Task: estimate the DFT-r2SCAN result for LaOS [Cmce, No. 64].
Answer: low-frequency dielectric constant 15

Task: estimate the DFT-r2SCAN result for Ni3FeS4 [P-43m].
Answer: shear modulus μ 26 GPa and E 67 GPa

Task: estimate the DFT-r2SCAN result for LuGG garnet.
Answer: density 7.85 g cm⁻³, signed distance to the hull of all other phases (positive above) -24 meV/atom and cohesive energy (E_coh) 5.85 eV per atom

Q: What does DFT-r2SCAN give for V3N2 [R-3c, No. 167]?
A: The electrical resistivity of a square nanowire 8 nm wide at 300 K (r2SCAN, with any SOC correction) is 65.8 micro-ohm cm, the electron mean free time in the Drude model at 300 K is 7.69 fs, the phonon-limited resistivity at 77 K from the Ziman formula (r2SCAN, including any spin-orbit correction) is 4.04 micro-ohm cm, the r2SCAN plasma frequency is 3.41 eV, the phonon-limited TCR at 300 K (r2SCAN, including any SOC correction) is 0.436 % per K and the r2SCAN electrical resistivity anisotropy ratio (max/min, including any SOC correction) is 1.05.

Task: estimate the HSE06 with spin–orbit coupling result for CdZnSe2 [R3m].
Answer: intrinsic Seebeck coefficient at 900 K with DOS scattering -894 μV/K

Q: What does DFT-r2SCAN give for Ge2Si [P3m1, No. 156] (ε_biax = -0.75% in the (0001) plane)?
A: The lattice parameter a is 3.921 Å, the c-axis length is 9.697 Å, the density is 4.460 g cm⁻³, the mean nearest-neighbour (NN) spacing is 2.401 Å, the minimum first-shell coordination distance d_min of Si is 2.394 Å and the largest Si–ligand distance in the first coordination shell is 2.403 Å.

Q: What does DFT-r2SCAN give for TiIr/diamond(100)?
A: The γ_int is 3.60 J m-2.

Q: What does r2SCAN+U give for a (1-10) slab of SrVF6 [P-1, No. 2] (F termination above F and F, from the bulk band edges)?
A: The E_vac − E_VBM is 7.5 eV.

Q: What does DFT-r2SCAN give for Ca2In3Sn3 [Pmmm, No. 47]?
A: The Fermi-level DOS projected onto Ca 3d orbitals (per eV per Ca atom) is 0.35, the Fermi-level DOS projected onto In 5s orbitals (per eV per In atom) is 0.12, the Fermi-level DOS projected onto In 5p orbitals (per eV per In atom) is 0.34, the Fermi-level DOS projected onto Sn 5s orbitals (per eV per Sn atom) is 0.084 and the Fermi-level DOS projected onto Sn 5p orbitals (per eV per Sn atom) is 0.45.

Q: What does r2SCAN with spin–orbit coupling give for CB electrons in Cu2CdSnSe2S2 [C2, No. 5] (remark: The undoped crystal's own electrons and holes change the coefficient by 10 μV/K or more up to 10¹⁸ per cm³ at 600 K and up to 10¹⁹ at 900 K, and the second set's often at heavier doping and lower temperature too. Those values hang on the gap, and on giving electrons and holes the same relaxation time. r2SCAN usually makes a gap too narrow. HSE06 gives these bands a gap of 0.83 eV)?
A: The peak thermoelectric power factor per relaxation time at 300 K is 0.72 ×10¹⁰ W/(m K² s), the peak thermoelectric power factor per relaxation time at 600 K is 3.3 ×10¹⁰ W/(m K² s) and the peak thermoelectric power factor per relaxation time at 900 K is 8.9 ×10¹⁰ W/(m K² s).

Q: What does r2SCAN+rVV10 give for Fr2NaAmBr6 [Fm-3m, No. 225]?
A: The effective valence band density of states (300 K) is 4.6e+20 cm^-3, the energy separation to the next valence band of the same spin is 0.00 eV and the separation of the valence-band edges of the two spin channels is 0.98 eV.

Q: What does DFT-r2SCAN give for Ti3VC2N2 [P4mm, No. 99]?
A: The N(E) within ~0.2 eV of EF is 0.355 states/eV per atom.

Q: What does DFT-PBEsol give for Mg3ZnS4 [R-3m, No. 166]?
A: The lowest zone-center optical phonon frequency (negative if imaginary) is 85.54 cm^-1, the average ε∞ is 6.361, the n_avg (long-wavelength limit, mean over directions) is 2.522 and the birefringence n∥ − n⊥ relative to the optic axis is -0.040.

Q: What does r2SCAN+U give for CrVMo2O6 [R3, No. 146]?
A: The number of 2p electrons per oxygen atom in filled states is 5.0 and the occupied O 2p band center relative to the valence band maximum is -4.40 eV.

Q: What does r2SCAN+rVV10 give for a (131) slab of In5Te6 [C2/m, No. 12]?
A: The surface energy per unit area is 0.4 J m-2.

Task: estimate the GAM result for a Mn-for-Mo substitution (site 2 of 3) in TiNbMo6 [P4/mmm, No. 123] (on 1 of 24 sublattice sites).
Answer: N(E) within ~0.4 eV of EF 0.684 states/eV per atom

Task: estimate the DFT-HSE06 result for CaAgCl3 [P-31m, No. 162].
Answer: calculated Eg 4.9 eV

Task: estimate the r2SCAN+rVV10 with HSE06 band edges result for Sb on S's site in CdAl4Sb4S [R3m].
Answer: (0/-) acceptor level above the valence band 0.05 eV and (0/-) acceptor level below the conduction band 1.29 eV

Q: What does HSE06, as a correction to r2SCAN+U+rVV10 give for a (001) slab of Ruddlesden-Popper K3Mn2F7?
A: The surface ionisation potential at the HSE06 level is 5.07 eV and the electron affinity χ of the lowest-energy surface calculated with HSE06 is 0.07 eV.

Task: estimate the DFT-r2SCAN result for Cs2SrO2 [Ibam].
Answer: formation energy -1.8 eV per atom

Task: estimate the MACE-MPA-0 (machine-learned potential) result for ZrAuAl [P-6m2] (remark: without LO-TO splitting).
Answer: ω_max(Γ) 299 cm^-1

Q: What does r2SCAN+rVV10 give for ErY3Cu4Ge4 [P3m1]?
A: The K0 is 91 GPa.

Q: What does HSE06, as a correction to r2SCAN+rVV10 give for a (100) slab of cochromite (cobalt(II) chromite) (remark: about 0.6 eV less on a face of like energy)?
A: The surface ionisation potential at the HSE06 level is 5.41 eV and the electron affinity χ of the lowest-energy surface calculated with HSE06 is 1.57 eV.

Q: What does DFT-r2SCAN give for Sr3Lu2O6 [I4/mmm, No. 139]?
A: The Tr(ε∞)/3 is 3.68.

Q: What does r2SCAN+rVV10 with HSE06 band edges give for Si2CN4(100) (Aea2) deposited on CdSe(11-20) (P63mc)?
A: The Ev(Si2CN4) - Ev(CdSe) is -1.34 eV and the Ec(Si2CN4) - Ec(CdSe) is 2.97 eV.

Q: What does r2SCAN+U give for Ca5CoO6 [C2/m]?
A: The Weiss constant θ is -0.54 K.

Q: What does r2SCAN+rVV10 give for AgPb3Se3Br [Pm-3m, No. 221]?
A: The V/N is 28 Å³ per atom.

Q: What does r2SCAN+rVV10 give for a (101) slab of chalcopyrite zinc tin diarsenide?
A: The surface energy per unit area is 0.8 J m-2.

Q: What does DFT-HSE06 give for Zn2Be4SeS5 [Cm, No. 8]?
A: The calculated Eg is 4.4 eV.

Task: estimate the DFT-r2SCAN result for YbRuGe [P4/nmm].
Answer: V/N 20 Å³ per atom

Task: estimate the r2SCAN with spin–orbit coupling result for holes in Zn3P2S8 [P-4n2].
Answer: thermopower at 300 K for a doping level of 1e+18 cm⁻³ 515 μV/K, thermopower at 300 K for a doping level of 1e+19 cm⁻³ 320 μV/K, thermopower at 300 K for a doping level of 1e+20 cm⁻³ 148 μV/K and thermopower at 300 K for a doping level of 1e+21 cm⁻³ 60 μV/K

Task: estimate the DFT-HSE06 result for a defect pair of a substitutional Au dopant and a substitutional S dopant in c-elemental silicon.
Answer: binding energy (energy cost of separating the pair) for (Au(Si)-S(Si))^{+} formed from Au(Si)^{0} + S(Si)^{+} 1.81 eV, binding energy (energy cost of separating the pair) for (Au(Si)-S(Si))^{0} formed from Au(Si)^{-} + S(Si)^{+} 1.96 eV and binding energy (energy cost of separating the pair) for (Au(Si)-S(Si))^{-} formed from Au(Si)^{-} + S(Si)^{0} 1.89 eV